First-principles data

* tetragonal intermetallic Ni3Au [I4/mmm]: PBEsol+DMFT γ 70.40 mJ/(mol K²)
* Pd4GeSi [P4/mmm]: PBEsol+DMFT γ 5.034 mJ/(mol K²)
* orthorhombic calcium titanium oxide (CaTi2O4) [Cmcm]: PBEsol+DMFT γ 10.451 mJ/(mol K²)
* hexagonal nickel germanide (NiGe) [P63/mmc]: PBEsol+DMFT γ 2.756 mJ/(mol K²)
* A15 V3Si [Pm-3n], -3% uniaxial strain along [110]: PBEsol+DMFT γ 15.484 mJ/(mol K²); vs expt.: unstrained V3Si (A15, Pm-3n): Sommerfeld coefficient 56 mJ/(mol K²) (unirradiated, derived from upper critical field slope, Hc2 slope and resistivity)
* hexagonal vanadium silicide (VSi2) [P6222], at the lattice parameters of HfSi2: PBEsol+DMFT γ 8.556 mJ/(mol K²)
* tetragonal lutetium cobalt germanide (LuCo2Ge2) [I4/mmm], (100)-oriented surface, film 3.9 angstroms in thickness: PBEsol+DMFT γ 16.035 mJ/(mol K²)
* CoPtSe4 [P2/m]: PBEsol+DMFT γ 4.284 mJ/(mol K²)
* hexagonal titanium manganese phosphide (Ti6MnP2) [P-62m]: PBEsol+DMFT γ 41.058 mJ/(mol K²)
* rhombohedral molybdenum nitride (Mo2N) [R-3m]: PBEsol+DMFT γ 4.761 mJ/(mol K²)
* tetragonal nickel zinc arsenide (Ni5Zn2As) [I4/mmm], (100)-oriented surface, film 3.6 angstroms in thickness: PBEsol+DMFT γ 44.064 mJ/(mol K²)
* orthorhombic zirconium nickel germanide (ZrNiGe) [Pnma], +2% uniaxial strain parallel to [100]: PBEsol+DMFT γ 1.758 mJ/(mol K²)
* tetragonal intermetallic NbMn4Mo5 [P4/mmm]: PBEsol+DMFT (remark: doubtful: the result may owe much to the strain of another method's geometry) γ 102.0 mJ/(mol K²)
* Zr6MnInBi [P-6]: PBEsol+DMFT γ 28.449 mJ/(mol K²)
* tetragonal intermetallic MgCo3Al2 (110) surface [P4/mmm], film 6.1 angstroms in thickness: PBEsol+DMFT γ 38.004 mJ/(mol K²)
* rhombohedral intermetallic Pd2PtNi3 [R-3m], at the lattice parameters of Co2PtNi3: PBEsol+DMFT γ 43.050 mJ/(mol K²)